Calculated properties

r²SCAN+D3(BJ) gives triclinic ordered AlSeBr0.25Cl0.25I0.5 (P1) a computed band-gap energy of 2.38 eV.